## cubic CdSe (110)/cubic AlP (110) interface
r2SCAN+rVV10 results
W_sep: 0.693 J/m2
minimum distance across the interface d_min: 2.28 Å
interface dipole barrier: 0.00337 eV

## Cu2CoI4 in Fmm2, +0.75% biaxial strain parallel to (001)
HSE06 results
calculated energy band gap: 2.36 eV

## YRu2Si2 in Fmmm
vdW-DF-cx results
calculated energy band gap: 0.00 eV

## GaAl4P2As3 in Imm2
r2SCAN+rVV10 results
remark: doubtful
CBM effective mass: 0.37 mₑ